Simulation summary

rhombohedral Sb2Se2Te (No. 160) / rVV10 / volume of the conventional unit cell (hexagonal axes, 15 atoms): 451.0 Å³
WNi3 (Pm-3n) / PET-OMat-S (machine-learned potential) / unit-cell volume (8 atoms): 96.73 Å³
orthorhombic Sn2S3Se (No. 26) / PBE+D3(BJ) / volume of the unit cell: 281.3 Å³ / number of formula units Z: 2
monoclinic Cd3MnZn2O6 (No. 8) / PET-OMat-S (machine-learned potential) / unit cell volume (Z = 2): 357.3 Å³ / volume per atom: 14.89 Å³
zinc-blende mercury selenide (No. 216) / optB88-vdW / volume of the conventional unit cell: 235.6 Å³ / number of atoms in the cell: 8
SrLa2S2F4 (I4/mmm) / SevenNet-l3i5 (machine-learned potential) / cell volume V: 329.2 Å³ / number of atoms in the cell: 18
tetragonal Na2SrSbF (No. 123) / MS2 / cell volume: 116.7 Å³ / number of atoms in the cell: 5 / volume per atom: 23.33 Å³
tetragonal Na2Bi2O2SSe (No. 99) / SevenNet-l3i5+D3(BJ) (machine-learned potential) / unit-cell volume: 150.0 Å³ / number of formula units Z: 1
tetragonal hafnium oxide / PBE / volume of the conventional unit cell (Z = 2): 66.78 Å³
trigonal Cd3Ga2 (No. 164) / PBEsol / unit-cell volume: 108.9 Å³ / number of atoms in the cell: 5
cubic antiperovskite Sr3SiO (No. 221) / r2SCAN+rVV10 / cell volume V: 126.1 Å³ / number of atoms in the cell: 5
RbSb(PO4)2 (P-3) / r²SCAN / unit cell volume: 177.5 Å³ / number of atoms in the cell: 12